Calculated properties

InSb-I by r²SCAN+rVV10 -> energy of formation -0.2 eV/atom; vs expt.: formation enthalpy -30.5 kJ/mol (cubic, 298 K)
trigonal HfWC (P3m1, no. 156) by r2SCAN -> elastic constant C13 137.5 GPa, elastic constant C33 491.3 GPa, elastic constant C44 121.4 GPa, Drude plasma energy (mean over directions) 1.519 eV, Drude plasma energy (in the basal plane) 1.510 eV, Drude plasma energy (along c) 1.537 eV